Computed values

Q: What does r2SCAN give for uranium iron silicide (UFeSi) in Pnma, #62?
A: The minimum matching area A_min on diamond(001) for a misfit tolerance of 2% is 152 Å² and the lattice-mismatch strain for the best simple fit to a diamond(001) substrate is 15.9 %.

Task: estimate the r2SCAN result for the (110) surface of sodium germanide (Na15Ge4) in I-43d, #220 (remark: on the first side of (110), N next to Na, H to Ge and Na).
Answer: r2SCAN E_act for NH3_ads dissociation 0.78 eV, DFT-r2SCAN reaction barrier for NH3 dissociation starting from the free molecule and clean surface 0.17 eV and DFT-r2SCAN transition-state energy for bond cleavage in NH3 0.172 eV

Task: estimate the BEEF-vdW result for Mo2Mn2FeCoGa2 in P-4m2, #115 (remark: doubtful: it includes the strain energy of another functional's geometry).
Answer: E_form -0.03 eV/atom

Q: What does r2SCAN give for LaMnOTe2 in C2/m?
A: The maximum phonon wavenumber is 428 cm-1, the average phonon frequency is 156 cm-1, the first-moment Debye temperature is 300 K, the largest phonon DOS gap is 51 cm-1, the E_ZPE is 29.1 meV/atom and the gravimetric heat capacity at constant volume (298 K) is 0.252 J/g·K.

Task: estimate the r2SCAN result for tantalum cobalt boride (TaCo4B2) in Cmmm, #65.
Answer: net magnetization 0.78 Bohr magnetons per atom

Q: What does r²SCAN+rVV10 give for MgSnBi2 in I-42d?
A: The rigidity modulus is 13.4 GPa, the modulus of elasticity in tension is 35.7 GPa, the ν is 0.33, the density is 6.27 g/cm^3, the K is 35.6 GPa and the universal anisotropy is 0.82.

Task: estimate the r2SCAN result for HgMg3S3Te in R3m.
Answer: average volume per atom 25.7 Å³ per atom

Task: estimate the r²SCAN+rVV10 result for cesium samarium telluride (CsSmTe2) in R-3m, #166.
Answer: hole effective mass in the ab plane 0.39 m0 and hole mass parallel to the c-axis 2.5 m0

Task: estimate the r2SCAN result for BaSb in P-6m2.
Answer: E_form -1.20 eV/atom

Task: estimate the r2SCAN result for a β-NaFeO2-type ZnGeN2(100) slab (outermost layer ZnGeN2, subsurface ZnGeN2).
Answer: position of filled surface states above the valence band edge 0.58 eV, energy separation of unfilled surface states below the conduction-band bottom 0.30 eV and scalar surface stress ½ Tr f (positive if tensile) -1.2 N/m

Q: What does r2SCAN give for the 121Sb Mössbauer resonance in zirconium platinum gallium antimonide (Zr2Pt2GaSb) in I-42d, #122?
A: The isomeric shift of Sb referred to InSb is 2.18 mm/s, the quadrupole coupling eQV_zz at the Sb site is -0.70 mm/s, the principal component of the electric field gradient at the antimony site is 1.61 ×10²¹ V/m² and the EFG asymmetry (Sb) is 0.00.

Task: estimate the r²SCAN with HSE06 band edges result for Ga vacancy in rhombohedral LaGaO3 in R-3c (remark: further charges may be stable).
Answer: emission FWHM at 300 K for electron capture in charge state -2 0.62 eV

Task: estimate the r2SCAN result for the Pt-Cu-Zn compound Pt2Cu5Zn in Pbam, #55.
Answer: perceptual lightness L* 84, color coordinate a* 2, CIELAB b* 4 and C*ab 5

Q: What does r2SCAN give for bismuth mercury plutonium oxide (Bi2HgPuO8) in Cmmm, #65?
A: The N(EF) including spin-orbit coupling is 0.12 per eV per atom.

Task: estimate the r2SCAN result for the Sc-Zr-Rh-Zn compound ScZrRhZn in P4mm, #99.
Answer: elastic tensor component C11 143 GPa, elastic tensor component C12 115 GPa, elastic tensor component C13 101 GPa, elastic tensor component C33 154 GPa, elastic tensor component C44 54.4 GPa and elastic tensor component C66 73.8 GPa

Task: estimate the r²SCAN+rVV10 result for molybdenum vanadium telluride (MoVTe4) in P-6m2, #187 (uniaxial strain ε = -1.5% along [1-100]).
Answer: softest optical mode frequency at q = 0 (negative if unstable) 22.47 cm-1

Q: What does r2SCAN give for the Sc-Co-Bi compound Sc5CoBi2 in Pbam, #55?
A: The Bi 6p orbital occupancy per atom is 4.0 and the band center ε_6p − EF of occupied Bi states is -3.27 eV.

Task: estimate the r2SCAN result for lanthanum zinc gallium silicide (La2Zn4Ga3Si) in P-4m2, #115.
Answer: worst-axis ρ0λ 30.4 ×10⁻¹⁶ Ω m²

Task: estimate the r²SCAN+rVV10 result for strontium tin phosphide (SrSnP) in P4/nmm, #129.
Answer: worst-axis ρ0λ 80.0 ×10⁻¹⁶ Ω m²

Q: What does r²SCAN with HSE06 band edges give for a sulfur monovacancy in Dy3AgGeS7 in P63, #173 (6c position, (x, y, z) = (0.1, 0.58, 0.65), growth chemical potentials minimizing the defect's E_form) (remark: further charges may be stable)?
A: The formation energy at the VBM for charge state +2 is -0.65 eV, the formation energy at the VBM for charge state +1 is 0.64 eV and the formation energy at the VBM for charge state 0 is 1.18 eV.

Q: What does r2SCAN give for lutetium bismuth oxide (Lu2BiO2) in I4/mmm, #139?
A: The closest Lu–O contact distance is 2.18 Å and the closest Lu–Bi contact distance is 3.49 Å.

Q: What does PBEsol give for Mg3BN3 in P63/mmc (+1% biaxial strain in the (11-20) plane) (remark: without LO-TO splitting)?
A: The highest phonon wavenumber at q = 0 (without LO–TO splitting) is 1801 cm-1.

Q: What does LDA give for ZrTi2SSe5 in P3m1, #156?
A: The density of states N(E) averaged over approximately EF ± 0.2 eV is 0.255 states/eV per atom.

Q: What does r²SCAN with HSE06 band edges give for the oxygen self-interstitial in andalusite (Al2SiO5)?
A: The E_ZPL (hole capture, initial charge -2) is 3.91 eV, the reorganization energy for hole capture by the q = -2 defect is 1.43 eV, the ⟨ħω⟩ (h⁺ capture, initial q = -2) is 75 meV, the lower-bound estimate of the Huang–Rhys parameter S for hole trapping in charge state -2 is 18.9, the classical energy barrier for hole capture by multiphonon emission at charge -2 is 1.08 eV and the luminescence peak if a centre of charge -2 captures a hole radiatively is 2.48 eV.